We ran PET-OMat-S (machine-learned potential) on KNiF$_{3}$ (potassium nickel trifluoride) in P4/mmm and found that its volume of the conventional unit cell is 67.33 Å³ and its number of formula units Z is 1.
When Cd$_{2}$Cs$_{2}$Li$_{2}$Se$_{3}$Te in C2 is calculated with DFT-HSE06, the volume of the conventional unit cell (20 atoms) is 610.2 Å³.
We ran r²SCAN+rVV10 on Cs5Tc2N6 in C2/c and found that its volume of the conventional unit cell is 1319 Å³ and its number of atoms in the cell is 52.
When intermetallic Pd$_{2}$Ni in I4/mmm is calculated with DFT-PBEsol, the volume of the conventional unit cell (Z = 2) is 79.74 Å³ and the volume per atom is 13.29 Å³.